Calculated properties

When CaV(BO3)2 in P-1, no. 2 is calculated with r²SCAN+U, the elastic modulus c11 is 297 GPa, the elastic modulus c12 is 103 GPa, the elastic modulus c13 is 81.3 GPa, the elastic modulus c22 is 288 GPa, the elastic modulus c23 is 85.4 GPa and the elastic modulus c33 is 149 GPa.